WPN3 (space group Amm2); PET-OMAD-S (machine-learned potential); unit cell volume (Z = 2) 133.2 Å³; volume per atom 13.32 Å³
TiCo<sub>4</sub>Al<sub>3</sub> (space group #139); r²SCAN; unit cell volume 187.9 Å³; number of atoms in the cell 16
Ta3NiSi4 (space group Pm); GGA-PBEsol; unit cell volume 115.1 Å³; number of atoms in the cell 8; volume per atom 14.39 Å³
Na<sub>4</sub>AgCl<sub>5</sub> (space group #166); LDA; unit cell volume (hexagonal axes) 606.3 Å³; number of formula units Z 3; volume per atom 20.21 Å³
Cd<sub>2</sub>Zn<sub>3</sub>S<sub>3</sub>Te<sub>2</sub> (space group #160); SevenNet-l3i5 (machine-learned potential); unit cell volume (hexagonal axes, 30 atoms) 788.0 Å³
YZrSi2 (space group Pmc21); r²SCAN; unit cell volume (8 atoms) 156.3 Å³; volume per atom 19.54 Å³
HgZn<sub>3</sub>Te<sub>2</sub>Se<sub>2</sub> (space group #8); Stillinger-Weber (force field); unit cell volume 428.2 Å³; number of formula units Z 2
gallium monophosphide (space group #166); GFN1-xTB (tight binding); unit cell volume (hexagonal axes, Z = 6) 282.7 Å³; volume per atom 23.56 Å³